According to PBE, monoclinic B₃Al₂As₅ [C2] has a cell volume V of 348.1 Å³ and a number of atoms in the cell of 20.